Ti2MnNiO6 [R3]
functional: r²SCAN+U
formation energy per atom: -2.6 eV atom⁻¹

RhCuAuZn [Pmmm]
functional: DFT (r2SCAN)
reflectance at 450 nm: 49 %
reflectance at 550 nm: 52 %
reflectance at 633 nm: 57 %
reflectance at 650 nm: 57 %

PdRhLa [Imma], (001)-oriented surface, outermost layer a half layer of La, subsurface 2 Pd and, on the other side, outermost layer a half layer of La, subsurface 2 Rh
functional: DFT (r2SCAN)
average surface energy of the two slab faces: 1.25 J/m2
half the trace of the mean surface stress tensor (tensile positive): 1.7 N/m

chalcopyrite ZnGeP2 [I-42d]
functional: HSE12s
C44: 70.43 GPa
Poisson's ratio from the Hill-averaged bulk and shear moduli: 0.234
polycrystalline longitudinal elastic wave velocity vl: 6.177 km s⁻¹
polycrystalline transverse sound velocity: 3.640 km s⁻¹
Debye temperature from elastic wave velocities: 441.5 K
experiment: Debye temperature 420 K (chalcopyrite)

Fm-3m CaSe(100) on Ia-3 Y2O3(110)
functional: r²SCAN+rVV10
separation work: 0.796 J/m2
d_min (film–substrate): 2.28 Å
interface dipole: 1.56 eV

Tc2Nb [I4/mmm], (110)-oriented surface
functional: DFT (r2SCAN)
work function Φ: 4.5 eV

Zn6Au5Rh [Immm]
functional: DFT (r2SCAN)
density of states at the Fermi energy: 0.32 per eV per atom

AlAg2La8 [C2/m]
functional: DFT (r2SCAN)
second-order elastic constant C44: 22.5 GPa
second-order elastic constant C55: 9.5 GPa
second-order elastic constant C66: 19.1 GPa
second-order elastic constant C15: -2.0 GPa
second-order elastic constant C25: -5.2 GPa
second-order elastic constant C35: 1.4 GPa

Li2MnGeO4 [Pmn21]
functional: r²SCAN+U
magnitude of CQ(Mn): 25.9 MHz
highest Mn NQR frequency: 7.50 MHz
Vzz(Ge): 0.73 ×10²¹ V/m²
asymmetry parameter of the electric field gradient at Ge: 0.79
magnitude of CQ(Ge): 3.44 MHz
highest Ge NQR frequency: 0.544 MHz

CaTiPt2Al [I-4m2]
functional: DFT (r2SCAN)
λ_dip (reflectance): 720 nm
reflectance at the dip: 44 %

Bi3Te2S [P-3m1], holes in the valence band
functional: r²SCAN + spin-orbit coupling
remark: The undoped crystal's own electrons and holes change the coefficient by 10 μV/K or more up to 10¹⁹ per cm³ at 300 K, up to 10²⁰ at 600 K and up to 10²⁰ at 900 K, and the second set's often at heavier doping and lower temperature too. Those values hang on the gap, and on giving electrons and holes the same relaxation time. r2SCAN usually makes a gap too narrow. HSE06 gives these bands a gap of 0.04 eV
Seebeck coefficient α for a doping density of 1e+21/cm³ at 900 K: 46 μV K⁻¹

FeRuSrB2 [I-4m2]
functional: SevenNet-l3i5 (machine-learned potential)
Hill-averaged shear modulus GH: 41.19 GPa
Hill-averaged Young's modulus: 106.6 GPa
C11: 177.9 GPa
C12: 49.45 GPa
C13: 51.54 GPa
C33: 126.3 GPa

SrAs2O6 [P-31m]
functional: DFT (r2SCAN)
axial strain εa (%) at a volume strain of 1%: 0.20
percent change in lattice parameter c per 1% change in volume: 0.59

PaCuGe [P-6m2]
functional: DFT (r2SCAN)
real permittivity ε′ at 633 nm: -0.22
ε″(633 nm): 28

Bi2MgBa2 [Cmc21], Ba vacancy defect (Vac_Ba), site 4a: 0 0.03 0
functional: hybrid DFT (HSE06)
remark: further charges may be stable
trap level Et − Ev (+2/-2): 0.10 eV
trap depth Ec − Et (+2/-2): 0.86 eV

ReBr5 [P-1]
functional: r²SCAN+rVV10
magnetic moment per atom: 0.3 μB/atom

BeZnTe2 [I-42d]
functional: DFT (r2SCAN)
atomic volume: 25 A^3/atom

ordered In2Se0.5S0.5 [Amm2]
functional: WC
theoretical Eg: 0.0 eV

L12 HgTi3, (110)-oriented surface, outermost layer a half layer of TiHg, subsurface 2 Ti
functional: DFT (r2SCAN)
work function Φ: 3.9 eV

Ta3Ti5Ba3NaO21 [Cmc21]
functional: DFT (LDA)
crystal density: 6.33 g/cm^3
energy relative to the most stable decomposition products: 30 meV/atom

GaInRh [P-62m]
functional: DFT (r2SCAN)
rhodium 4d density of states at the Fermi energy per eV per rhodium atom: 0.31
indium 5s density of states at the Fermi energy per eV per indium atom: 0.048
indium 5p density of states at the Fermi energy per eV per indium atom: 0.20
gallium 4s density of states at the Fermi energy per eV per gallium atom: 0.060
gallium 4p density of states at the Fermi energy per eV per gallium atom: 0.22

face-centered cubic Au(111)/trigonal SrMg2As2(10-11) stack, lattice match 3
functional: r²SCAN+rVV10
d_min (film–substrate): 2.59 Å
interface dipole: 2.13 eV

RuY2 [I4/mmm]
functional: r²SCAN+rVV10
nearest-neighbour bond length d(Y–Ru): 2.91 Å

Sn3GaAu4Ba2 [P-4m2]
functional: DFT (r2SCAN)
number of electrons in occupied 4p states per Ga atom: 2.3
occupied Ga 4p band center relative to the Fermi level: -2.80 eV
number of electrons in occupied 5s states per Sn atom: 1.6
occupied Sn 5s band center relative to the Fermi level: -7.33 eV
number of electrons in occupied 5p states per Sn atom: 3.2
occupied Sn 5p band center relative to the Fermi level: -2.78 eV

Sr3Ir4Zn4 [I-43m]
functional: DFT (r2SCAN)
atomic volume: 21 A^3/atom

Zn5Pt3Sr2 [Ibam]
functional: DFT (r2SCAN)
color coordinate L*: 83
a*: -2
yellowness (b*): 9
C* (CIELAB color): 9

Cs5GeAs3 [Pnma]
functional: r²SCAN+rVV10
b-axis electron effective mass: 1.1 m_e
electron effective mass along the a axis: 1.4 m_e
electron m* (∥ c): 4.0 m_e

CoNi8 [I4/mmm], (301) surface, ending in CoNi8 over CoNi8
functional: DFT (r2SCAN)
work function Φ: 4.9 eV

PtBa3O4 [R-3c]
functional: DFT (r2SCAN)
formation energy per atom: -2.1 eV atom⁻¹

rhombohedral NiS(10-11)/tetragonal Ba4As2O(101)
functional: r²SCAN+rVV10 with HSE06 band edges
remark: this method failed a lab check: a barrier's change between two metals on one substrate
n-type Schottky barrier height: 0.603 eV
p-type Schottky barrier height: 0.530 eV

CdTlIr4Sr4Si2 [I4mm]
functional: optB88-vdW
theoretical Eg: 0.0 eV

R-3m PtCoO2(0001) on P3221 SiO2(01-11)
functional: r²SCAN+rVV10
d_min (film–substrate): 1.96 Å
interface dipole: 0.495 eV